Task: estimate the r²SCAN result for Mn2WAl [P4/mmm].
Answer: L* value 80, a* value 2, CIELAB b* (+ yellow, − blue) 3 and C* value in CIELAB color space 3

Q: What does r²SCAN give for Ti3CTe3 [P21/m]?
A: The L* value is 69, the a* value is 4, the CIELAB b* (+ yellow, − blue) is 0.00 and the C* value in CIELAB color space is 4.

Q: What does r²SCAN give for BaAg3Ga2 [No. 63]?
A: The L* value is 80, the a* value is 4, the CIELAB b* (+ yellow, − blue) is 1 and the C* value in CIELAB color space is 4.

Task: estimate the r²SCAN result for CoNi6Zn [No. 123].
Answer: L* value 86, a* value -1, CIELAB b* (+ yellow, − blue) 3 and C* value in CIELAB color space 3